Calculated properties

GAM run on B3AlNP3 [Amm2] finished: volume per atom = 12 Å³ per atom
DFT (r2SCAN) run on In₄Pt₄Pd₅ [I4/m] finished: optical reflectivity R at 450 nm = 52 %, optical reflectivity R at 550 nm = 56 %, optical reflectivity R at 633 nm = 61 %, optical reflectivity R at 650 nm = 62 %
PBEsol+DMFT run on MnPd [P4/mmm] finished: calculated bandgap energy = 0.0 eV
r2SCAN+rVV10 run on Pu₂LiCs₃Br₉ [P3̄m1] finished: E_form = -2.0 eV/atom
r2SCAN+U run on CuBaF₄ [I4/mcm] finished: total magnetic moment per atom = 0.0 Bohr magnetons per atom
hybrid DFT (HSE06) run on θ-alumina, tin interstitial migration, charge state 0 finished: migration barrier Em in the [0 1 0] direction = 0.49 eV
hybrid DFT (HSE06) run on RhAgCs₂Cl₆ [Fm3̄m], cell parameters taken from Rb₂AgRhCl₆ finished: calculated Eg (direct) = 2.333 eV, hole effective mass mh* harmonically averaged over directions = 3.084 m0
r2SCAN+rVV10 run on PuCe₂Cs₂S₆ [C2/m] finished: plutonium 5f occupation number per atom = 5.2, barycentre of the filled part of the Pu 5f band referenced to the Fermi energy = -0.77 eV, sulfur 3p occupation number per atom = 4.7, barycentre of the filled part of the S 3p band referenced to the Fermi energy = -2.49 eV
r2SCAN+rVV10 run on Ba₃Ge₂As₄ [C2/c] finished: volume per atom = 31 Å³ per atom
DFT-PBEsol run on Ti₄CaBa₃O₁₀ [I4/mmm] finished: single-crystal elastic constant C13 = 72.93 GPa, single-crystal elastic constant C33 = 161.3 GPa, single-crystal elastic constant C44 = 63.49 GPa, largest single-site spin moment (m_max) = 0.073 Bohr magnetons, polycrystalline Poisson's ratio ν (Hill average) = 0.287, longitudinal acoustic velocity (polycrystalline average) = 6.402 km s⁻¹
r2SCAN+rVV10 run on Fd-3m LiZn(111) on Cm AlGa3N4(010) [wurtzite (11-20)] finished: smallest cross-interface atomic separation = 1.82 Å, interface dipole barrier = -1.61 eV
r2SCAN+rVV10 with HSE06 band edges run on Cs₃Bi₂Br₉ (cesium bismuth bromide) [P3̄m1], V_Br center, Wyckoff site 6i, x = 0.16, y = 0.84, z = 0.66 finished: unpaired electron number in the q = +1 state = 0.00, unpaired electron number in the q = 0 state = 1, unpaired electron number in the q = -1 state = 0.00